Simulation summary

TlH2PO3 (Pna21) / r2SCAN shifted to the HSE06 gap / photon energy at which the direct absorption coefficient reaches 1 μm⁻¹: 5.43 eV / theoretical E_onset − E_g: 0.58 eV / photon energy at which the direct absorption coefficient reaches 10 μm⁻¹: 5.64 eV / absorption coefficient at 589 nm from direct transitions: 0.00 per μm / photovoltaic efficiency limit of a 0.5 μm film from direct optical transitions: 0.0 %
tetragonal Li2SrNbF8 (#82) / r2SCAN shifted to the HSE06 gap / photon energy at which the direct absorption coefficient reaches 1 μm⁻¹: 4.18 eV / theoretical E_onset − E_g: 0.93 eV / photon energy at which the direct absorption coefficient reaches 10 μm⁻¹: 8.95 eV / absorption coefficient at 589 nm from direct transitions: 0.00 per μm / photovoltaic efficiency limit of a 0.5 μm film from direct optical transitions: 0.3 %
monoclinic ZnNiTe3O8 (#5) / r2SCAN+U shifted to the HSE06 gap / photon energy at which the direct absorption coefficient reaches 1 μm⁻¹: 4.62 eV / theoretical E_onset − E_g: 0.13 eV / photon energy at which the direct absorption coefficient reaches 10 μm⁻¹: 4.80 eV / absorption coefficient at 589 nm from direct transitions: 0.00 per μm / photovoltaic efficiency limit of a 0.5 μm film from direct optical transitions: 0.0 %
tetragonal InGe2NbO8 (#119) / r2SCAN shifted to the HSE06 gap / photon energy at which the direct absorption coefficient reaches 1 μm⁻¹: 4.72 eV / theoretical E_onset − E_g: 0.03 eV / photon energy at which the direct absorption coefficient reaches 10 μm⁻¹: 5.08 eV / absorption coefficient at 589 nm from direct transitions: 0.00 per μm / photovoltaic efficiency limit of a 0.5 μm film from direct optical transitions: 0.0 %
orthorhombic LaGdO3 (#62) / r2SCAN shifted to the HSE06 gap / photon energy at which the direct absorption coefficient reaches 1 μm⁻¹: 6.19 eV / theoretical E_onset − E_g: 0.06 eV / photon energy at which the direct absorption coefficient reaches 10 μm⁻¹: 6.32 eV / absorption coefficient at 589 nm from direct transitions: 0.00 per μm / photovoltaic efficiency limit of a 0.5 μm film from direct optical transitions: 0.0 %
monoclinic Li6SeBr2Cl2 (#12) / r2SCAN shifted to the HSE06 gap / photon energy at which the direct absorption coefficient reaches 1 μm⁻¹: 4.83 eV / theoretical E_onset − E_g: 0.14 eV / photon energy at which the direct absorption coefficient reaches 10 μm⁻¹: 5.76 eV / absorption coefficient at 589 nm from direct transitions: 0.00 per μm / photovoltaic efficiency limit of a 0.5 μm film from direct optical transitions: 0.0 %
monoclinic C17H16HgO2S2 (#4) / r2SCAN+rVV10 shifted to the HSE06 gap / photon energy at which the direct absorption coefficient reaches 1 μm⁻¹: 2.97 eV / theoretical E_onset − E_g: 0.02 eV / photon energy at which the direct absorption coefficient reaches 10 μm⁻¹: 3.00 eV / absorption coefficient at 589 nm from direct transitions: 0.00 per μm / photovoltaic efficiency limit of a 0.5 μm film from direct optical transitions: 4.9 %
monoclinic Rb2Mg3O4 (#15) / r2SCAN shifted to the HSE06 gap / photon energy at which the direct absorption coefficient reaches 1 μm⁻¹: 4.79 eV / theoretical E_onset − E_g: 0.20 eV / photon energy at which the direct absorption coefficient reaches 10 μm⁻¹: 5.69 eV / absorption coefficient at 589 nm from direct transitions: 0.00 per μm / photovoltaic efficiency limit of a 0.5 μm film from direct optical transitions: 0.0 %